Formula; Space group; Theory; Energy separation ΔE to the next valence band [eV]
C18H13N3; P-1, triclinic; r2SCAN+rVV10; 0.00
Rb2Bi2(SeO3)3F2; Cm, monoclinic; DFT-r2SCAN; 0.31
AgTaO3; R-3c, rhombohedral; DFT-r2SCAN; 0.00
NaSr2NpO6; P21/c, monoclinic; DFT-r2SCAN; 0.00
RbAtCl4; I4/mcm, tetragonal; r2SCAN+rVV10; 0.00
K2Cu2PdCl6; C2/m, monoclinic; r2SCAN+rVV10; 0.02
SeF; P1, triclinic; r2SCAN+rVV10; 0.29
Sr6Te3SeS2; C2/m, monoclinic; r2SCAN+rVV10; 0.00
SrYAgS3; C2/m; DFT-r2SCAN; 0.56
CsAlBr4; Pnma, orthorhombic; r2SCAN+rVV10; 0.00
Na2CaZn2S4; C2/m, monoclinic; DFT-r2SCAN; 0.13
Li4Dy3TmTe8; R-3m, rhombohedral; r2SCAN+rVV10; 0.00